AlB2-type titanium diboride [#191]
functional: TM
unit cell volume: 25.32 Å³
number of atoms in the cell: 3
volume per atom: 8.438 Å³

PbHgF4 [#26]
functional: optB86b-vdW
cell volume (Z = 2): 174.7 Å³

Li2LaBiS4 [C2/m]
functional: PET-MAD-S 1.6+D3(BJ) (machine-learned potential)
unit cell volume (Z = 2): 347.6 Å³

spinel manganese thiochromite [#227]
functional: LAK
unit cell volume (Z = 8): 1074 Å³

NaAu2Cl3 [#139]
functional: MS0
remark: doubtful: it relaxed to a cell whose proportions differ from the given one's by over 8%
unit cell volume: 331.3 Å³
number of atoms in the cell: 12
volume per atom: 27.61 Å³

YC2 (yttrium dicarbide) [#191]
functional: PBEsol
volume of the unit cell (Z = 1): 28.75 Å³

Fe7Ni8Ga [#139]
functional: r²SCAN
unit-cell volume: 360.6 Å³
number of formula units Z: 2
volume per atom: 11.27 Å³

Al3B5N4P4 [#8]
functional: PET-MAD-S 1.6 (machine-learned potential)
unit-cell volume: 381.5 Å³
number of atoms in the cell: 32

2H-barium nickel trioxide [#194]
functional: SevenNet-0 (machine-learned potential)
unit cell volume: 136.4 Å³
number of atoms in the cell: 10

MgHfZnGa [#47]
functional: r²SCAN
volume of the unit cell (Z = 1): 69.32 Å³

Sr3InO [#221]
functional: r²SCAN
unit cell volume (Z = 1): 140.8 Å³
volume per atom: 28.16 Å³

Pt2Au [P-3m1]
functional: r²SCAN
cell volume V: 47.88 Å³
number of formula units Z: 1
volume per atom: 15.96 Å³